Calculated properties

Crystal, Symmetry, Case, Functional, Remark, Result
Ge(110) [Fd-3m]/La2Si2O7(011) [P21/c], -, -, r²SCAN+rVV10, -, work of separation 0.669 J/m²; shortest distance across 1.90 Å; interface dipole 2.62 eV
MnNpSe4, P2/m, -, r²SCAN+rVV10, -, energy above hull 130 meV/atom; cohesive energy 4.23 eV/atom; density 6.65 g/cm³; formation energy with spin-orbit coupling -1.033 eV/atom
"P63/mmc Cd(0001) on F-43m AlSb(111)B, fit 2", -, -, r²SCAN+rVV10, -, shortest distance across 2.73 Å; interface dipole -0.522 eV
SnLiCsCl6, "P312, trigonal", -, PBEsol+D3(BJ), -, mean electron effective mass 1.01 electron masses
Al8Cu4Th, "I4/mmm, tetragonal", -, r²SCAN, -, permittivity at 633 nm (ε1) -11; permittivity at 633 nm (ε2) 28
Rb3OBr, "Pm-3m, cubic", -, HSE06, -, calculated band gap 1.6 eV
ZrLi4S4, "C2/m, monoclinic", -, HSE06, -, calculated least direct gap 2.10 eV; calculated band gap with spin-orbit coupling 2.10 eV
F-43m CuBr(110) on I-42d CuGaSe2(110), -, -, r²SCAN+rVV10 with HSE06 band edges, not checked against measurements, valence offset (film less substrate) -0.26 eV; conduction offset (film less substrate) 0.56 eV
TiZnY2O6, "P21/c, monoclinic", free carriers (electrons), HSE06 with spin–orbit coupling, -, Seebeck coefficient at 300 K (doping 1e+18 per cm³) -563 μV/K; Seebeck coefficient at 300 K (doping 1e+19 per cm³) -366 μV/K; Seebeck coefficient at 300 K (doping 1e+20 per cm³) -182 μV/K; Seebeck coefficient at 300 K (doping 1e+21 per cm³) -66 μV/K
DyCo2B2, I4/mmm, -, r²SCAN, -, states at the Fermi level 0.28 per eV per atom
"I-42d AgInTe2(110) on P-4m2 CdZnTe2(112) [zincblende (110)], fit 2", -, -, r²SCAN+rVV10, -, work of separation 0.75 J/m²; shortest distance across 2.62 Å; interface dipole 0.02 eV
TaBaN2, "R-3m, rhombohedral", -, HSE06, -, lowest optical phonon at the zone centre (negative if imaginary) 66.42 cm⁻¹
Ti2CrN4, "Fd-3m, cubic", -, r²SCAN, -, formation energy -1.1 eV per atom
B2AsSb, "R3m, rhombohedral", -, DD-r²SCANH, -, calculated smallest direct gap 1.823 eV
BaZrB2O6, "R-3, rhombohedral", N incorporated on the O sublattice, DD-RSH-CAM, -, transition level above valence band (+1/0) 2.64 eV; transition level below conduction band (+1/0) 5.52 eV; transition level above valence band (0/-1) 4.01 eV; transition level below conduction band (0/-1) 4.16 eV
CeOCl, "P4/nmm, tetragonal", -, r²SCAN+U and HSE06, -, highest polar longitudinal frequency 541 cm-1
Zr6CI14, "Cmce, orthorhombic", -, r²SCAN+rVV10, -, calculated least direct gap with spin-orbit coupling 0.93 eV
AuPd4Ni, "Pmmm, orthorhombic", -, r²SCAN with spin–orbit coupling, -, "orbital moments (spins along c, Ni) 0.071 μB; orbital moments (spins along c, Au) 0.014 μB; orbital moments (spins along b, Ni) 0.076 μB; orbital moments (spins along b, Au) 0.019 μB"
HfPbO3, "R3c, rhombohedral", "neutral vacancy on the O sublattice, O-rich regime", r²SCAN, -, formation energy 5.6 eV
hafnium aluminum oxynitride glass (Hf0.7Al0.3O0.74N0.74), -, -, r²SCAN+rVV10, a learned potential made the glass, harmonic heat capacity (100 K) 0.116 J/(g K); harmonic heat capacity (150 K) 0.173 J/(g K); harmonic heat capacity (200 K) 0.221 J/(g K); harmonic heat capacity (250 K) 0.259 J/(g K); harmonic heat capacity (300 K) 0.288 J/(g K); harmonic heat capacity (400 K) 0.326 J/(g K)
Co2TaGe, P63/mmc, -, r²SCAN, -, shear modulus 111 GPa; Young's modulus 283 GPa
LuTeAt, Pmmn, -, r²SCAN with spin–orbit coupling, -, r2SCAN gap with the coupling 1.07 eV
Tl6ZnCs6Ge6, "R-3m, rhombohedral", -, HSE06, -, calculated least direct gap 0.93 eV; calculated band gap with spin-orbit coupling 0.78 eV
Zn2CdMgO4, "R3m, rhombohedral", -, LDA+U, -, mean electron effective mass 0.18 electron masses